Calculated properties

Compound, Space group, Theory, "Volume of the conventional unit cell (hexagonal axes, Z = 3) [Å³]"
TlLaTe2, #160, PET-MAD-S 1.6 (machine-learned potential), 468.8